DFT results

NpLiRb2Cl6 in C2/m was studied in r²SCAN+U, where its number of electrons in occupied 4p states per Rb atom equals 6.0, its rubidium 4p band centre (filled states only, valence band top at zero) equals -10.74 eV, its number of electrons in occupied 6d states per Np atom equals 1.7, its number of electrons in occupied 5f states per Np atom equals 4.2, its neptunium 5f band centre (filled states only, valence band top at zero) equals -0.29 eV and its number of electrons in occupied 3p states per Cl atom equals 5.6.
interfacial boron impurity on silicon lattice sites, TiN(111) on Si(111) (1.95×10¹⁴ per cm²) was studied in r2SCAN (remark: a lone dopant may differ; an idealized interface; this method failed its lab check), where its n-SBH shift relative to the undoped interface equals 0.21 eV.
Within r2SCAN, AuNbZr2 in P4/mmm is found to have a partial DOS of Zr 4d states at E_F per eV and Zr atom of 0.97, a partial DOS of Nb 4d states at E_F per eV and Nb atom of 1.07 and a partial DOS of Au 5d states at E_F per eV and Au atom of 0.15.
Within r2SCAN, HgCr2Se4 in Fd-3m is found to have an EFG asymmetry (Se) of 0.00.
Within r2SCAN, Mn3Nb3Ge2Si in P-62m is found to have an incompressibility of 159 GPa.
Within r2SCAN, ZnNi3Co in P21/m is found to have a number of electrons in occupied 3d states per Co atom of 7.7, a Co 3d-band center vs. E_F (occupied states) of -2.85 eV, a number of electrons in occupied 3d states per Ni atom of 8.9, a Ni 3d-band center vs. E_F (occupied states) of -2.04 eV, a number of electrons in occupied 3d states per Zn atom of 10 and a Zn 3d-band center vs. E_F (occupied states) of -7.42 eV.
AlGaInN3 in P63mc was studied in r2SCAN, where its unit-cell edge length a equals 3.266 Å, its c-axis length equals 16.10 Å, its density equals 5.660 g/cm³ and its mean nearest-neighbor separation equals 1.943 Å.
Within r²SCAN+rVV10 with HSE06 band edges, P212121 BaSiO3(001) on P42/mnm TiO2(110), fit 2 is found to have a valence-band edge of BaSiO3 above that of TiO2 of -0.799 eV and a conduction-band edge of BaSiO3 above that of TiO2 of 2.29 eV.
Within r2SCAN, SnCr2MgSe6 in R3 (at 600 K) is found to have a lattice thermal conductivity κ_L in the a direction of 2.1 W/(m·K), a lattice thermal conductivity along the b axis of 2.1 W/(m·K) and a c-axis phonon thermal conductivity k_ph of 2.5 W/(m·K).
HgSn3S4 in P-43m was studied in r2SCAN, where its density equals 4.445 g/cm³, its mean nearest-neighbor separation equals 2.678 Å, its unit-cell edge length a equals 6.349 Å and its average distance from the Sn site to its 4 nearest neighbors equals 2.801 Å.
HfZr2O3 in P-62c was studied in r2SCAN, where its shear modulus G equals 131 GPa and its elastic modulus equals 328 GPa.
Sr2Sn3O8 in P63mc was studied in r2SCAN (remark: signs depend on the cell's orientation), where its Pockels coefficient r33 equals 1.88 pm/V, its Pockels coefficient r51 equals -0.30 pm/V and its Pockels coefficient r13 equals -0.19 pm/V.
NiMg4O5(100) in C2/m (8.6 Å film) was studied in HISS, where its calculated VBM–CBM gap equals 0.9 eV.
SrAuVTe3 in P21/m was studied in r²SCAN+rVV10, where its maximum ρλ over the transport axes equals 103 ×10⁻¹⁶ Ω m² and its current spin polarization equals 58 %.
Pd4CaSi12 in Im-3 was studied in r2SCAN, where its number of electrons in occupied 4d states per Pd atom equals 9.2, its Pd 4d-band center vs. E_F (occupied states) equals -4.26 eV, its number of electrons in occupied 3p states per Si atom equals 2.7 and its Si 3p-band center vs. E_F (occupied states) equals -3.33 eV.
Within r2SCAN, TaTi2ZrN4 in P2/m is found to have a maximum ρλ over the transport axes of 6.68 ×10⁻¹⁶ Ω m².
Within r²SCAN+rVV10, MgYTlCl6 in P-31c is found to have an electron DOS mass m_de of 6.1 m0, an effective density of states in the conduction band at 300 K of 3.8e+20 cm⁻³, an energy offset of the second conduction band from the first of 0.00 eV, a hole effective mass m_p* of 0.96 m0, a hole density-of-states effective mass of 0.93 m0 and a N_V (300 K) of 2.3e+19 cm⁻³.
Within r2SCAN, V3Cr2N3 in I4/mmm (no spin) is found to have a shear modulus G of 171 GPa and an elastic modulus of 434 GPa.
Ag2CaSiTe4 in I-42m was studied in HSE06, where its effective mass of electrons equals 0.21 m0.
CoNiHgF6 in P-31c was studied in r²SCAN+U, where its magnetization M equals 0.1 μB per atom.
Within r²SCAN with spin–orbit coupling, hole carriers in PtTiSi in F-43m (remark: The undoped crystal's own electrons and holes change the coefficient by 10 μV/K or more up to 10¹⁹ per cm³ at 900 K, and the second set's often at heavier doping and lower temperature too. Those values hang on the gap, and on giving electrons and holes the same relaxation time. HSE06 gives these bands a gap of 1.55 eV) is found to have a thermoelectric power (TEP) at 300 K with doping of 1e+18 per cubic centimetre of 610 μV/K, a thermoelectric power (TEP) at 300 K with doping of 1e+19 per cubic centimetre of 412 μV/K, a thermoelectric power (TEP) at 300 K with doping of 1e+20 per cubic centimetre of 222 μV/K and a thermoelectric power (TEP) at 300 K with doping of 1e+21 per cubic centimetre of 78 μV/K.
Within HSE06, GeSiTe3 in C2 is found to have an E_form of -0.1 eV atom⁻¹.
Ga2In3P4Sb in R3m (+1.6% biaxial strain in the (0001) plane, other dimensions held) was studied in PBEsol, where its wavenumber of the lowest-lying optical phonon at the Brillouin zone centre (negative if imaginary) equals 29.45 cm⁻¹.
Within r²SCAN shifted to the HSE06 gap, BeNa6S4 in P63mc is found to have a n_⊥c (λ = 589 nm) of 1.99 and an index of refraction along c at a wavelength of 589 nm of 1.97.
InAl7As5Bi3 in R3m was studied in LDA (remark: doubtful: it includes the strain energy of another functional's geometry), where its E_form equals -0.2 eV atom⁻¹.
Within LDA (VWN), ZnIr2Mn in P4/mmm (remark: not the ground state) is found to have a D(E) averaged from about 0.2 eV below to about 0.2 eV above E_F of 0.849 states/eV per atom, a Fermi velocity averaged over the Fermi surface of 4.004 10⁵ m/s and a maximum atom-resolved spin moment of 0.000 μB.
Al8Au4LaGe in I4/mmm was studied in r2SCAN, where its D(E_F) equals 0.24 per eV per atom.
Within r2SCAN, Na3Ba3P2Bi in P-62m (at 3 GPa) is found to have an effective mass of electrons of 0.32 m0.
Within r²SCAN+rVV10 with HSE06 band edges, Fm-3m Li2Te(110) on Pnma CaSnO3(001) is found to have a valence-band edge of Li2Te above that of CaSnO3 of 2.27 eV and a conduction-band edge of Li2Te above that of CaSnO3 of 0.978 eV.
Cd3Zn3S2Te4 in Cm (+1.5% biaxial strain in the (001) plane, other dimensions held) was studied in Stillinger-Weber (force field), where its wavenumber of the lowest-lying optical phonon at the Brillouin zone centre (negative if imaginary) equals 51.65 cm⁻¹.
InScS3 in I41/amd (temperature: 300, grain: 50, mass of: In, mass: 45.0) was studied in Boltzmann equation in r²SCAN, with In's mass set to 45, where its average lattice thermal conductivity at 300 K for a grain size of 50 nm (BTE, r2SCAN, atomic mass of one element modified) equals 1.87 W/(m·K).
Ga in place of Ge at the interface of NiGe(212) on Ge(001) (1.55×10¹⁴ per cm²) was studied in HSE06 (remark: the contact is strongly strained; an idealized interface; the same calculation in r2SCAN failed its lab check), where its interfacial segregation energy (Ge bulk reference) equals -0.71 eV, its segregation energy from bulk NiGe equals -0.15 eV and its ΔE for impurity transfer (bulk Ge → bulk NiGe) equals -0.56 eV.